Calculated properties

PBEsol predicts that Mg2Zr3H10 (space group R-3m) has a unit-cell volume (hexagonal axes) of 397.8 Å³ and a number of atoms in the cell of 45.
r2SCAN+rVV10 predicts that Cr<sub>6</sub>Cu<sub>3</sub>Na<sub>4</sub>Se<sub>12</sub> (space group No. 10) has a unit cell volume (25 atoms) of 478.0 Å³ and a volume per atom of 19.12 Å³.
PBEsol predicts that GaIr<sub>2</sub>Mg (space group No. 225) has a volume of the unit cell (16 atoms) of 223.2 Å³.
r2SCAN+rVV10 gives Cs<sub>5</sub>F<sub>2</sub>O<sub>4</sub>Tc (space group No. 38) a cell volume V (Z = 2) of 606.5 Å³ and a volume per atom of 25.27 Å³.
HSE06 gives Al<sub>4</sub>AsInN<sub>4</sub> (space group No. 82) a unit cell volume (20 atoms) of 263.8 Å³.
vdW-DF-cx gives As<sub>2</sub>Ge<sub>2</sub>Te<sub>5</sub> (space group No. 164) a conventional cell volume (Z = 1) of 243.3 Å³ and a volume per atom of 27.03 Å³.
LDA predicts that HfO<sub>4</sub>Sn (space group No. 65) has a unit cell volume of 145.9 Å³, a number of atoms in the cell of 12 and a volume per atom of 12.16 Å³.
r²SCAN gives Nb<sub>3</sub>NiW<sub>2</sub> (space group No. 47) a cell volume V of 97.97 Å³ and a number of atoms in the cell of 6.
vdW-DF3-opt1 gives BaPdSiGe2 (space group Fmm2) a unit cell volume (20 atoms) of 416.0 Å³ and a volume per atom of 20.80 Å³.
BEEF-vdW gives Au<sub>2</sub>KSbSe<sub>4</sub> (space group No. 121) (remark: doubtful: it relaxed to a cell whose proportions differ from the given one's by over 8%) a cell volume of 482.2 Å³ and a number of formula units Z of 2.
PBEsol gives InCl (space group Cmcm) a cell volume of 220.5 Å³, a number of formula units Z of 4 and a volume per atom of 27.56 Å³.
SevenNet-l3i5 (machine-learned potential) predicts that TiCrFe2Ir2Al2 (space group P-4m2) (remark: not the ground state) has a unit cell volume of 104.4 Å³, a number of formula units Z of 1 and a volume per atom of 13.05 Å³.
PBEsol gives Ag<sub>4</sub>CoY<sub>5</sub> (space group No. 123) a volume of the unit cell of 219.6 Å³ and a number of atoms in the cell of 10.
PBEsol gives C<sub>2</sub>MoTa (space group No. 187) a unit cell volume (4 atoms) of 42.91 Å³.
rev-vdW-DF2 gives Bi<sub>2</sub>Mg<sub>6</sub>N (space group No. 225) a cell volume (Z = 4) of 742.5 Å³.
r2SCAN+rVV10 gives Co<sub>2</sub>Pt<sub>3</sub>Si<sub>10</sub> (space group No. 139) a unit cell volume of 431.9 Å³, a number of formula units Z of 2 and a volume per atom of 14.40 Å³.
r²SCAN predicts that Gd<sub>2</sub>InNi<sub>2</sub> (space group No. 65) has a unit cell volume (Z = 2) of 207.0 Å³.
r2SCAN+rVV10 gives CLaMn (space group No. 129) a unit-cell volume of 104.5 Å³, a number of atoms in the cell of 6 and a volume per atom of 17.42 Å³.
PBEsol gives Mo<sub>2</sub>NbTa (space group No. 12) a unit cell volume of 130.6 Å³ and a number of atoms in the cell of 8.
PBE predicts that AsPd<sub>8</sub> (space group No. 65) has a cell volume (18 atoms) of 285.5 Å³.
PET-MAD-S 1.6 (machine-learned potential) gives AuGa<sub>2</sub>Sc (space group No. 225) a conventional cell volume (Z = 4) of 275.6 Å³.
MACE-MPA-0 (machine-learned potential) predicts that NbO<sub>6</sub>Sr<sub>2</sub>Ti (space group No. 123) has a unit cell volume (Z = 1) of 129.7 Å³.
rev-vdW-DF2 predicts that HfTe<sub>8</sub>VZr<sub>2</sub> (space group No. 12) has a cell volume (24 atoms) of 685.6 Å³.
PBE gives WC-type SZr (space group No. 187) a unit cell volume (2 atoms) of 35.79 Å³.
PET-OMAD-S+D3(BJ) (machine-learned potential) gives CdMg<sub>2</sub>Se<sub>2</sub>Te (space group No. 36) a unit cell volume of 667.3 Å³, a number of atoms in the cell of 24 and a volume per atom of 27.80 Å³.
r²SCAN predicts that Ge<sub>2</sub>Se<sub>5</sub>Si<sub>3</sub> (space group No. 2) has a unit cell volume of 1526 Å³ and a number of atoms in the cell of 60.
r2SCAN+rVV10 predicts that BaGe2TeSe4 (space group I4122) has a volume of the unit cell of 1971 Å³ and a number of atoms in the cell of 64.
r²SCAN predicts that In<sub>6</sub>Ni<sub>6</sub>Sc (space group No. 71) has a unit cell volume of 416.0 Å³ and a number of atoms in the cell of 26.
SCAN predicts that wurtzite GaSb (space group No. 186) has a volume of the unit cell of 114.8 Å³ and a number of atoms in the cell of 4.
HSE06+D3 gives F<sub>5</sub>KO<sub>4</sub>W<sub>2</sub> (space group No. 13) a unit-cell volume of 343.0 Å³, a number of formula units Z of 2 and a volume per atom of 14.29 Å³.
LDA gives AgGaSbCl (space group R3m) a cell volume V (hexagonal axes) of 317.8 Å³, a number of formula units Z of 3 and a volume per atom of 26.48 Å³.
r²SCAN predicts that Sr2Mg3S5 (space group Pmn21) has a cell volume of 1977 Å³, a number of formula units Z of 8 and a volume per atom of 24.71 Å³.